DFT results

trigonal beryllium dihydride (P3121) / PET-OMAD-S (machine-learned potential) / frequency of the lowest Γ-point optical mode (negative values denote imaginary frequencies) 253.3 cm⁻¹
trigonal Zn2BeS2Se (P3m1), (0001)-plane biaxial strain: +3% / PBEsol / frequency of the lowest Γ-point optical mode (negative values denote imaginary frequencies) 54.05 cm⁻¹
tetragonal lanthanum oxide chloride (P4/nmm), under 1.5 GPa / PBEsol / frequency of the lowest Γ-point optical mode (negative values denote imaginary frequencies) 121.9 cm⁻¹ / κl,avg (300 K) 6.348 W/mK / 300 K lattice thermal conductivity (LTC) transverse to the c axis 8.130 W/mK / lattice thermal conductivity in the c direction at 300 K 2.782 W/mK / direction-averaged lattice contribution to the thermal conductivity at 300 K with every element isotopically pure 6.423 W/mK
hexagonal ordered Mg0.5Zn0.5O (P-6m2), under uniaxial strain of -2% in the [1-100] direction / rigid-ion Morse (force field) / frequency of the lowest Γ-point optical mode (negative values denote imaginary frequencies) 216.5 cm⁻¹
antifluorite dimagnesium stannide, under 2 GPa / r2SCAN / frequency of the lowest Γ-point optical mode (negative values denote imaginary frequencies) 207.7 cm⁻¹
hcp Re (P63/mmc), -1.2% biaxial strain in the (0001) plane / EAM (force field) / frequency of the lowest Γ-point optical mode (negative values denote imaginary frequencies) 123.4 cm⁻¹
wurtzite GeC (P63mc) / PBEsol / frequency of the lowest Γ-point optical mode (negative values denote imaginary frequencies) 150.0 cm⁻¹ / κl,avg (300 K) 249.4 W/mK / 300 K lattice thermal conductivity (LTC) transverse to the c axis 253.7 W/mK / lattice thermal conductivity in the c direction at 300 K 240.8 W/mK / direction-averaged lattice contribution to the thermal conductivity at 300 K with every element isotopically pure 844.2 W/mK
D022 titanium trialuminide / rVV10 / frequency of the lowest Γ-point optical mode (negative values denote imaginary frequencies) 197.6 cm⁻¹
NbTaRuC (P-6m2) / PET-MAD-S 1.6 (machine-learned potential) / frequency of the lowest Γ-point optical mode (negative values denote imaginary frequencies) 34.62 cm⁻¹
Ba2LaNbO6 (Fm-3m) / PBE / frequency of the lowest Γ-point optical mode (negative values denote imaginary frequencies) -145.1 cm⁻¹ / average high-frequency dielectric constant 4.813 / direction-averaged n(0) 2.194 / Δn (ne − no) 0.000
cubic AlCu2Ni (F-43m) / r2SCAN / frequency of the lowest Γ-point optical mode (negative values denote imaginary frequencies) 177.7 cm⁻¹
trigonal Al2NP (P3m1) / PET-OMat-S (machine-learned potential) / frequency of the lowest Γ-point optical mode (negative values denote imaginary frequencies) 58.06 cm⁻¹
HfMoN2 (P-6m2) / r2SCAN / frequency of the lowest Γ-point optical mode (negative values denote imaginary frequencies) 97.92 cm⁻¹
tetragonal AlBP2 (P-4m2) / PBE / frequency of the lowest Γ-point optical mode (negative values denote imaginary frequencies) 190.6 cm⁻¹
B3 beryllium monosulfide, under uniaxial strain of +0.8% in the [111] direction / PBEsol / frequency of the lowest Γ-point optical mode (negative values denote imaginary frequencies) 568.4 cm⁻¹ / κl,avg (300 K) 178.3 W/mK / 300 K lattice thermal conductivity (LTC) transverse to the c axis 179.6 W/mK / lattice thermal conductivity in the c direction at 300 K 175.6 W/mK / direction-averaged lattice contribution to the thermal conductivity at 300 K with every element isotopically pure 196.5 W/mK
hexagonal ordered InSe0.5S0.5 (P-6m2) / LDA / frequency of the lowest Γ-point optical mode (negative values denote imaginary frequencies) 23.63 cm⁻¹